{"compound": "Cr-Ir compound CrIr5", "space_group": "P-62m, #189", "method": "SevenNet-l3i5 (machine-learned potential)", "remark": "without LO-TO splitting", "top optical phonon [cm-1]": 251}
{"compound": "strontium lithium phosphide SrLi4P2", "space_group": "R-3m, #166", "method": "PBEsol", "remark": "without LO-TO splitting", "top optical phonon [cm-1]": 457}
{"compound": "ordered Rb0.5K0.5ZnP", "space_group": "P-3m1, #164", "method": "PET-OMAD-S (machine-learned potential)", "remark": "without LO-TO splitting", "top optical phonon [cm-1]": 319}
{"compound": "CdIn4P4Se", "space_group": "R3m, #160", "method": "r²SCAN", "remark": "without LO-TO splitting", "top optical phonon [cm-1]": 327}
{"compound": "Al3As2Sb", "space_group": "P3m1, #156", "system": "+2% biaxial strain parallel to (0001)", "method": "PBEsol", "remark": "without LO-TO splitting", "top optical phonon [cm-1]": 359}
{"compound": "BaAuIn3", "space_group": "I4mm", "method": "PBEsol", "remark": "without LO-TO splitting", "top optical phonon [cm-1]": 152}
{"compound": "Ba2IrCu", "space_group": "R3m", "method": "HSE06", "remark": "without LO-TO splitting", "top optical phonon [cm-1]": 178}
{"compound": "B3CrO9Sr3", "space_group": "R-3, #148", "method": "r2SCAN+U", "remark": "without LO-TO splitting", "top optical phonon [cm-1]": 1312}
{"compound": "Pd-Ni compound Pd5Ni", "space_group": "P4/mmm, #123", "method": "BEEF-vdW", "remark": "without LO-TO splitting", "top optical phonon [cm-1]": 222}
{"compound": "Ti-Co-Ni-Al compound Ti2Co3NiAl6", "space_group": "I4mm, #107", "system": "external pressure of 6 GPa", "method": "PBEsol", "remark": "without LO-TO splitting", "top optical phonon [cm-1]": 406}
{"compound": "ordered In0.75Al0.25As", "space_group": "P3m1, #156", "method": "AM05", "remark": "without LO-TO splitting", "top optical phonon [cm-1]": 350}
{"compound": "CaO6Sb2Sn", "space_group": "R3, #146", "method": "PBEsol", "remark": "without LO-TO splitting", "top optical phonon [cm-1]": 660}